{"compound": "MgSn2Se4", "space_group": "C2/m, no. 12", "method": "r2SCAN+rVV10", "averaged Mg self-IFC [N/m]": 57, "averaged Sn self-IFC [N/m]": 76, "averaged Se self-IFC [N/m]": 88}
{"compound": "Sr2NiN2", "space_group": "I4/mmm, no. 139", "method": "DFT-r2SCAN", "averaged Sr self-IFC [N/m]": 100, "averaged Ni self-IFC [N/m]": 273, "averaged N self-IFC [N/m]": 177}
{"compound": "Cs2NbI2Br4", "space_group": "I4/mmm, no. 139", "method": "r2SCAN+rVV10", "averaged Cs self-IFC [N/m]": 20, "averaged Nb self-IFC [N/m]": 173, "averaged I self-IFC [N/m]": 58, "averaged Br self-IFC [N/m]": 59}
{"compound": "MgTiSiO5", "space_group": "Cc", "method": "DFT-r2SCAN", "averaged Mg self-IFC [N/m]": 145, "averaged Ti self-IFC [N/m]": 360, "averaged Si self-IFC [N/m]": 724, "averaged O self-IFC [N/m]": 287}
{"compound": "Ni(NO3)2·2H2O", "space_group": "P2_1/c, no. 14", "method": "r2SCAN+U+rVV10", "averaged Ni self-IFC [N/m]": 215, "averaged N self-IFC [N/m]": 942, "averaged H self-IFC [N/m]": 280, "averaged O self-IFC [N/m]": 450}
{"compound": "BaMo2O5(SeO3)2", "space_group": "Cmc2_1, no. 36", "method": "DFT-r2SCAN", "averaged Ba self-IFC [N/m]": 75, "averaged Mo self-IFC [N/m]": 741, "averaged Se self-IFC [N/m]": 524, "averaged O self-IFC [N/m]": 249}
{"compound": "α-trisilicon tetranitride", "space_group": "P31c, no. 159", "method": "DFT-r2SCAN", "averaged Si self-IFC [N/m]": 579, "averaged N self-IFC [N/m]": 462}
{"compound": "YTe2", "space_group": "P4/nmm, no. 129", "method": "r2SCAN+rVV10", "averaged Y self-IFC [N/m]": 72, "averaged Te self-IFC [N/m]": 80}
{"compound": "Cu(HSeO3)2·2H2O", "space_group": "P2_1/c, no. 14", "method": "r2SCAN+rVV10", "averaged Cu self-IFC [N/m]": 217, "averaged H self-IFC [N/m]": 247, "averaged Se self-IFC [N/m]": 538, "averaged O self-IFC [N/m]": 353}
{"compound": "Co2Al5", "space_group": "P63/mmc", "method": "DFT-r2SCAN", "averaged Co self-IFC [N/m]": 175, "averaged Al self-IFC [N/m]": 147}
{"compound": "Ru4Si3", "space_group": "Pnma, no. 62", "method": "DFT-r2SCAN", "averaged Ru self-IFC [N/m]": 245, "averaged Si self-IFC [N/m]": 163}
{"compound": "MgScInS4", "space_group": "Imma, no. 74", "method": "DFT-r2SCAN", "averaged Mg self-IFC [N/m]": 83, "averaged Sc self-IFC [N/m]": 134, "averaged In self-IFC [N/m]": 151, "averaged S self-IFC [N/m]": 121}
{"compound": "cuspidine-type Gd4Ga2O9", "method": "DFT-r2SCAN", "averaged Gd self-IFC [N/m]": 208, "averaged Ga self-IFC [N/m]": 392, "averaged O self-IFC [N/m]": 192}
{"compound": "K3NpO4(O2)", "space_group": "P2_1/c, no. 14", "method": "DFT-r2SCAN", "averaged K self-IFC [N/m]": 45, "averaged Np self-IFC [N/m]": 842, "averaged O self-IFC [N/m]": 175}
{"compound": "Sr7Y6SF30", "space_group": "R-3, no. 148", "method": "DFT-r2SCAN", "averaged Sr self-IFC [N/m]": 117, "averaged Y self-IFC [N/m]": 245, "averaged S self-IFC [N/m]": 128, "averaged F self-IFC [N/m]": 96}
{"compound": "GdY3V4O16", "space_group": "C222, no. 21", "method": "DFT-r2SCAN", "averaged Gd self-IFC [N/m]": 215, "averaged Y self-IFC [N/m]": 203, "averaged V self-IFC [N/m]": 819, "averaged O self-IFC [N/m]": 244}